CdInGaSe4 (I-4) | DFT (PBE) | volume of the conventional unit cell: 397.4 Å³ | number of formula units Z: 2
S2Br (Pban) | r²SCAN+D4 | volume of the conventional unit cell (24 atoms): 816.2 Å³
NaOCN (Cm) | DFT (r2SCAN) | volume of the conventional unit cell (Z = 2): 109.9 Å³
SnGeSi4 (P-1) | DFT (r2SCAN) | volume of the conventional unit cell (Z = 2): 271.8 Å³ | volume per atom: 22.65 Å³
EuZn2Sn2 (P4/nmm) | MACE-MPA-0 (machine-learned potential) | volume of the conventional unit cell (10 atoms): 243.3 Å³
Zr2NbVO8F2 (Cm) | DFT (PBEsol) | volume of the conventional unit cell (Z = 2): 393.0 Å³ | volume per atom: 14.03 Å³
CaPd2Sn (P63/mmc) | SevenNet-0 (machine-learned potential) | volume of the conventional unit cell (8 atoms): 168.4 Å³ | volume per atom: 21.05 Å³
RbSn2(PO4)3 (R-3c) | DFT (r2SCAN) | volume of the conventional unit cell (hexagonal axes, Z = 6): 1506 Å³